First-principles data

| crystal | symmetry | case | theory | remark | result |
|---|---|---|---|---|---|
| hexagonal Sc3Pd3Al2 | P6_3/mcm | - | r²SCAN | - | volume per atom 18 A^3/atom |
| tetragonal BaEuCu2Se2F2 | P4mm | - | r2SCAN shifted to the HSE06 gap | - | refractive index at 589 nm (E ⊥ c) 2.50; n (E ∥ c, λ = 589 nm) 2.32 |
| tetragonal ordered Hf0.5Ti0.5Ag2 | P4/mmm | - | r²SCAN | - | N(EF) including spin-orbit coupling 0.35 per eV per atom |
| HfOsBe4 | F-43m | - | r²SCAN | - | electron density-of-states effective mass 0.86 m_e; Nc at 300 K 2e+19 per cm³; energy separation between the two lowest conduction bands 1.01 eV; mh 0.35 m_e; m*_DOS,h 2.6 m_e; 300 K effective density of valence-band states NV 1e+20 per cm³ |
| triclinic AgBi3O2(PO4)2 | P1 | interstitial Ag | r2SCAN with HSE06 band edges | - | N_unpaired (q = +1) 0.00; N_unpaired (q = 0) 1; N_unpaired (q = -1) 0.00 |
| cubic diamond (C) | - | monovacancy neighboring interstitial H | r²SCAN | - | donor level (1+/0) above Ev 0.20 eV; acceptor level (0/1−) above Ev 1.90 eV; double acceptor level (1−/2−) above Ev 3.88 eV |
| monoclinic TaAsO4 | P2_1/c | - | HSE | - | calculated bandgap 3.9 eV |
| trigonal Sn5Te7 | P-3m1 | - | r2SCAN+rVV10 | metallic, and in good metals electrons carry most of the heat | speed of sound (longitudinal) 2.58 km/s; κL,min 0.26 W m-1 K-1 |
| tetragonal YIn | P4/mmm | - | r²SCAN | - | average spin moment per Y atom including induced moments 0.31 Bohr magnetons |
| orthorhombic Cs2TlMgCl5 | Immm | - | r2SCAN+rVV10 | - | mean Bader atomic volume of cesium 37.3 Å^3; mean Bader atomic volume of thallium 34.3 Å^3; mean Bader atomic volume of magnesium 5.4 Å^3; mean Bader atomic volume of chlorine 31.9 Å^3 |
| trigonal ScZrSnC | P-3m1 | - | r²SCAN | - | 3d orbital population per Sc atom (occupied states) 1.8; mean energy of the filled scandium 3d states measured from the Fermi level -2.35 eV; 4d orbital population per Zr atom (occupied states) 2.9; 5s orbital population per Sn atom (occupied states) 1.5; mean energy of the filled tin 5s states measured from the Fermi level -7.41 eV; 5p orbital population per Sn atom (occupied states) 2.8 |
| orthorhombic BaAg2SiTe2Se2 | Fmm2 | - | r2SCAN+rVV10 | - | volume per atom 29 A^3/atom |